ordered Cd$_{0.8}$Zn$_{0.2}$Te in R3m, #160, antisite Te on the Cd sublattice, site 3a at 0 0 0.2 / r²SCAN+rVV10 with HSE06 band edges / double donor level (2+/1+) above E$_v$: 0.14 eV / double donor level (2+/1+) below E$_c$: 1.43 eV / donor level (1+/0) above E$_v$: 0.45 eV / donor ionization energy (1+/0): 1.13 eV / acceptor ionization energy (0/1-): 1.07 eV / acceptor level (0/1-) below E$_c$: 0.50 eV